DFT (r2SCAN) run on SrEu2(AsO4)2 [R-3m] finished: magnetic moment on the europium atom = 6.72 μ_B
r2SCAN+rVV10 run on KNaNbCl6 [P-31c] finished: magnetic moment on the niobium atom = 0.64 μ_B
DFT (r2SCAN) run on NbRuRhGa [F-43m] finished: magnetic moment on the niobium atom = 0.11 μ_B, magnetic moment on the ruthenium atom = 0.35 μ_B, magnetic moment on the rhodium atom = 0.42 μ_B
r2SCAN+U run on BaMg30FeO32 [P4/mmm] finished: magnetic moment on the iron atom = 3.25 μ_B
r2SCAN+U run on Rb3LiPu2O6 [C2/m] finished: magnetic moment on the plutonium atom = 3.59 μ_B
r2SCAN+rVV10 run on C14H14CuN2O6 [P-1] finished: magnetic moment on the copper atom = 0.67 μ_B
DFT (r2SCAN) run on CuMnGeS4 [Imma] finished: magnetic moment on the copper atom = -0.08 μ_B, magnetic moment on the manganese atom = 3.54 μ_B
r2SCAN+rVV10 run on Cs2ScPuBr6 [Fm-3m] finished: magnetic moment on the scandium atom = 0.63 μ_B, magnetic moment on the plutonium atom = 5.43 μ_B
DFT (r2SCAN) run on Nb5Co4P4 [I4/m] finished: magnetic moment on the cobalt atom = 1.22 μ_B
DFT (r2SCAN) run on Fe2CoB2 [P4/mbm] finished: magnetic moment on the iron atom = 2.36 μ_B, magnetic moment on the cobalt atom = 1.71 μ_B, magnetic moment on the boron atom = -0.06 μ_B
r2SCAN+U run on CuCrO3 [C2/m] finished: magnetic moment on the copper atom = -0.78 μ_B, magnetic moment on the chromium atom = 2.02 μ_B
r2SCAN+U run on Bi2NiMnO6 [C2/c] finished: magnetic moment on the nickel atom = 1.67 μ_B, magnetic moment on the manganese atom = 2.73 μ_B
r2SCAN+rVV10 run on BaCaZn [P4/nmm] finished: magnetic moment on the zinc atom = 0.06 μ_B
DFT (r2SCAN) run on K3AmSb2O6 [P-3m1] finished: magnetic moment on the americium atom = 5.40 μ_B
r2SCAN+rVV10 run on K3GdAs2S8 [C2/c] finished: magnetic moment on the gadolinium atom = 6.99 μ_B
r2SCAN+U run on K2FeF6 [C2/m] finished: magnetic moment on the iron atom = 3.29 μ_B
DFT (r2SCAN) run on Y2Al3 [Immm] finished: magnetic moment on the yttrium atom = 0.17 μ_B
DFT (r2SCAN) run on Co14NiPt [Amm2] finished: magnetic moment on the nickel atom = 0.77 μ_B, magnetic moment on the platinum atom = 0.39 μ_B
DFT (r2SCAN) run on Co4Si [I4/m] finished: magnetic moment on the cobalt atom = 1.68 μ_B, magnetic moment on the silicon atom = -0.04 μ_B
r2SCAN+rVV10 run on Rb3GdBr6 [C2] finished: magnetic moment on the gadolinium atom = 6.97 μ_B
DFT (r2SCAN) run on TiRuRh6 [P4/mmm] finished: magnetic moment on the titanium atom = 0.10 μ_B, magnetic moment on the ruthenium atom = 1.04 μ_B
DFT (r2SCAN) run on Y2MnNi9 [P4/mmm] finished: magnetic moment on the yttrium atom = -0.07 μ_B, magnetic moment on the manganese atom = 3.65 μ_B
DFT (r2SCAN) run on EuNiN [P42/mmc] finished: magnetic moment on the europium atom = 6.50 μ_B, magnetic moment on the nickel atom = -0.61 μ_B, magnetic moment on the nitrogen atom = -0.26 μ_B
DFT (r2SCAN) run on Sc3TiAl8 [R3m] finished: magnetic moment on the titanium atom = 0.37 μ_B